{"formula": "Pnma lanthanum rhodate (001)/Cmc21 barium magnesium fluoride (010)", "xc": "r²SCAN+rVV10 with HSE06 band edges", "valence offset (film less substrate) [eV]": 4.62, "conduction offset (film less substrate) [eV]": -2.70}
{"formula": "P42/nmc hafnium oxide (101)/Pmn21 Cu3AsS4(010)", "xc": "r²SCAN+rVV10 with HSE06 band edges", "valence offset (film less substrate) [eV]": -2.97, "conduction offset (film less substrate) [eV]": 2.37}
{"formula": "I41/amd LuPO4(100) on R-3m RbYS2(0001)", "xc": "r²SCAN+rVV10 with HSE06 band edges", "valence offset (film less substrate) [eV]": -6.08, "conduction offset (film less substrate) [eV]": -1.01}
{"formula": "P63/m LaBr3(11-20) on Fm-3m BaS(100)", "xc": "r²SCAN+rVV10 with HSE06 band edges", "valence offset (film less substrate) [eV]": -2.60, "conduction offset (film less substrate) [eV]": -1.26}